{"formula": "ZnHg₂TeSSe", "sg": "P2₁, #4", "xc": "PET-MAD-S 1.6 (machine-learned potential)", "volume of the conventional unit cell [Å³]": 332.1, "number of atoms in the cell": 12}
{"formula": "Co2GeSi", "sg": "P21", "xc": "MACE-MPA-0 (machine-learned potential)", "volume of the conventional unit cell [Å³]": 92.31, "number of atoms in the cell": 8, "volume per atom [Å³]": 11.54}
{"formula": "Bi4Sb4SeS5Te6", "sg": "Pm", "xc": "PET-OMAD-S+D3(BJ) (machine-learned potential)", "volume of the conventional unit cell [Å³]": 538.7, "number of formula units Z": 1}
{"formula": "Nb-Cu compound Nb₃Cu₄", "sg": "I4/mmm, #139", "xc": "r2SCAN", "volume of the conventional unit cell [Å³]": 204.7, "number of atoms in the cell": 14, "volume per atom [Å³]": 14.62}
{"formula": "nickel aluminum germanide Ni₈AlGe₂", "sg": "Immm, #71", "xc": "r2SCAN", "volume of the conventional unit cell (22 atoms) [Å³]": 254.1}
{"formula": "Pd8GeSi7", "sg": "Cm", "xc": "SevenNet-0 (machine-learned potential)", "remark": "doubtful: it relaxed to a cell whose proportions differ from the given one's by over 8%", "volume of the conventional unit cell [Å³]": 483.1, "number of atoms in the cell": 32, "volume per atom [Å³]": 15.10}
{"formula": "MgPbSn2Se4", "sg": "P2/m", "xc": "SG4", "volume of the conventional unit cell [Å³]": 202.7, "number of atoms in the cell": 8}
{"formula": "Ti₂SiMoC₄", "sg": "P3m1, #156", "xc": "MACE-MPA-0 (machine-learned potential)", "volume of the conventional unit cell (Z = 1) [Å³]": 99.25}
{"formula": "Hf-Ag compound HfAg₅", "sg": "P6̄2m, #189", "xc": "PET-OMAD-S (machine-learned potential)", "volume of the conventional unit cell [Å³]": 103.2, "number of atoms in the cell": 6}
{"formula": "hafnium vanadium oxide HfV₃O₆", "sg": "R3̄, #148", "xc": "PBEsol", "volume of the conventional unit cell (hexagonal axes, 60 atoms) [Å³]": 702.7, "volume per atom [Å³]": 11.71}
{"formula": "Li-Ag compound LiAg", "sg": "R3̄m, #166", "xc": "r2SCAN", "volume of the conventional unit cell (hexagonal axes) [Å³]": 93.24, "number of formula units Z": 3}
{"formula": "R-phase BFO", "xc": "HSEsol", "volume of the conventional unit cell (hexagonal axes) [Å³]": 363.3, "number of atoms in the cell": 30}
{"formula": "Fe-Cu-Zn compound FeCuZn₆", "sg": "P4/mmm, #123", "xc": "PBEsol", "remark": "not the ground state", "volume of the conventional unit cell [Å³]": 102.4, "number of formula units Z": 1, "volume per atom [Å³]": 12.80}
{"formula": "Ru4Ni2Al5Ga", "sg": "I4/mmm", "xc": "PBEsol", "volume of the conventional unit cell [Å³]": 306.7, "number of formula units Z": 2}
{"formula": "tungsten niobium aluminum carbide WNb₂AlC₂", "sg": "P3m1, #156", "xc": "PBEsol", "volume of the conventional unit cell (12 atoms) [Å³]": 154.5}
{"formula": "strontium zinc germanide SrZn₂Ge₂", "sg": "P3̄m1, #164", "xc": "PET-OMat-S (machine-learned potential)", "volume of the conventional unit cell (Z = 1) [Å³]": 117.2, "volume per atom [Å³]": 23.43}